Simulation summary

r2SCAN with spin–orbit coupling run on FeOCl (iron(III) oxychloride) in No. 59 finished: m_orb(Cl) for M ∥ a = 0.003 μ_B